At the r²SCAN level, the Ta-Ir-Pd compound TaIrPd2 (Amm2) shows a states at the Fermi level of 0.33 per eV per atom.
According to r2SCAN+rVV10, CsEuMgTe3 (Cmcm) has a formation energy of -1.35 eV per atom.
According to r²SCAN, Y2MgRh4Si3 (yttrium magnesium rhodium silicide) (P-4m2) has a wavelength (dip in reflectance) of 520 nm and a reflectance (dip in reflectance) of 49 %.
According to HSE06 with spin–orbit coupling, holes in CdIn2SnAs4 (cadmium indium tin arsenide) (I-42m) has a Seebeck coefficient at 600 K (doping 1e+18 per cm³) of 274 μV/K, a Seebeck coefficient at 600 K (doping 1e+19 per cm³) of 342 μV/K, a Seebeck coefficient at 600 K (doping 1e+20 per cm³) of 175 μV/K and a Seebeck coefficient at 600 K (doping 1e+21 per cm³) of 74 μV/K.
According to r²SCAN, TaRhCu (Pnma) has a volume of 14.5 Å³ per atom.
According to r²SCAN, the La-Ga-Al compound La3Ga3Al2 (Cmcm) has a formation energy of -0.65 eV per atom.
According to r2SCAN+U, Ba3Cu3Sc3InO12 (I222) has an energy above hull of 0.0 meV/atom and a density of 5.75 g/cm³.
According to r²SCAN, P on C's site next to interstitial F in 4H-SiC (P63mc) has a binding energy (positive if they attract) (P_C(+1) + F_i(-1) → P_C–F_i(0)) of 0.69 eV.
According to spin-polarised G₀W₀@r2SCAN, LiCrGe2O6 (C2/c) (start: r²SCAN) has a margin from the conduction edge up to the lowest empty d level by G0W0 from r2SCAN of 0.00 eV.
At the GGA-PBEsol level, PbCd2SSe2 (Imm2) shows a mean electron effective mass of 0.27 electron masses.
According to r2SCAN+rVV10, C12H12Cl2N2Zn (P21/m) has an electrons per atom (filled shells, N 2p) of 3.7, a band centre from the valence band top (filled shells, N 2p) of -4.44 eV, an electrons per atom (filled shells, H 1s) of 0.7, a band centre from the valence band top (filled shells, H 1s) of -4.97 eV, an electrons per atom (filled shells, Zn 3d) of 10 and a band centre from the valence band top (filled shells, Zn 3d) of -4.75 eV.
At the HSE06+D3 level, BSb (F-43m) shows a formation energy of 0.28 eV per atom.
According to r2SCAN+rVV10, the PrH2(111)/Ir(110) interface has a work of separation of 3.45 J/m², a shortest distance across of 1.66 Å and a contact potential of -2.13 eV.
According to r²SCAN, AgRhO2 (P63/mmc) has a shear modulus of 39.2 GPa, a Young's modulus of 109 GPa, a Poisson ratio of 0.39, a density of 7.91 g/cm³, a hydrostatic bulk modulus of 160 GPa and a universal anisotropy index of 3.7.
According to r2SCAN+U, NaUICl4 (C2/m) has a mean Bader basin volume (Na) of 10.1 Å³, a mean Bader basin volume (U) of 20.0 Å³, a mean Bader basin volume (I) of 52.4 Å³ and a mean Bader basin volume (Cl) of 36.5 Å³.
At the r²SCAN level, HfZrCSe (P-3m1) shows a states at the Fermi level per eV per atom of its element (Hf 5d) of 0.25, a states at the Fermi level per eV per atom of its element (Zr 4d) of 0.35, a states at the Fermi level per eV per atom of its element (C 2p) of 0.028 and a states at the Fermi level per eV per atom of its element (Se 4p) of 0.023.
At the r²SCAN level, Tl2Ag5F12 (thallium silver fluoride) (P-1) shows an energy above hull of 39 meV/atom, a cohesive energy of 3.06 eV/atom, a density of 6.94 g/cm³ and a formation energy with spin-orbit coupling of -1.516 eV/atom.
According to r2SCAN+rVV10, BaCaPdAl (R3m) has a states at the Fermi level per eV per atom of its element (Ba 5d) of 0.88, a states at the Fermi level per eV per atom of its element (Ca 3d) of 0.43, a states at the Fermi level per eV per atom of its element (Pd 4d) of 0.20 and a states at the Fermi level per eV per atom of its element (Al 3p) of 0.94.
According to r²SCAN, the Ca-Mg compound Ca7Mg3 (C2/m) has a nearest neighbours (Ca–Mg) of 3.40 Å.
According to r²SCAN, BaMgWO5 (barium magnesium tungsten oxide) (P-1) has a volume of 15.6 Å³ per atom.
At the HSE level, Cs3PS3 (R3m) shows a volume of 35.5 Å³ per atom.
At the r2SCAN+rVV10 level, the TaNi3(010)/As2Se3(010) interface shows a shortest distance across of 2.22 Å and an interface dipole of 0.16 eV.
According to MGGAC, the Fe-Cu compound FeCu2 (P21/m) (under +4.5% shear between [100] and [010]) (remark: not the ground state) has a net magnetic moment of 0.00 μB per atom.
At the GGA-PBEsol level, CrNb2CN2 (Immm) ((010) in-plane biaxial strain of +3%) shows a net magnetic moment of 0.00 μB per atom.